Calculated properties

Within r2SCAN+SOC, ordered WGe0.5Si1.5 (Cm) is found to have a unit-cell volume (12 atoms) of 165.7 Å³.
W3Se5S5 (P1) was studied in r2SCAN+rVV10, where its volume of the unit cell (78 atoms) equals 1711 Å³.
Within MACE-MPA-0 (machine-learned potential), MoCoNiSi6 (I4mm) is found to have a volume of the conventional unit cell of 249.2 Å³ and a number of atoms in the cell of 18.
Within DFT (r2SCAN), ordered Mg0.5Zn0.5TiO3 (R3) is found to have a volume of the conventional unit cell (hexagonal axes) of 307.8 Å³, a number of atoms in the cell of 30 and a volume per atom of 10.26 Å³.
Sc2Hf3C4N (R3m) was studied in MACE-MPA-0 (machine-learned potential), where its cell volume V (hexagonal axes, 30 atoms) equals 376.8 Å³.
KCeRu2O6 (P4/mmm) was studied in SevenNet-l3i5 (machine-learned potential), where its unit-cell volume equals 124.0 Å³ and its number of formula units Z equals 1.
MgV3Ru4 (P4/mmm) was studied in DFT (r2SCAN), where its unit-cell volume (Z = 1) equals 110.2 Å³.
Within PET-MAD-S 1.6 (machine-learned potential), CsTlHfF6 (P312) is found to have a unit cell volume of 210.3 Å³ and a number of formula units Z of 1.